Calculated properties

Compound	Space group	Case	Theory	Mean lateral strain ε_lat [%]
GaAlP2	P3m1	-1% uniaxial strain along [0001]	DFT (PBEsol)	0.197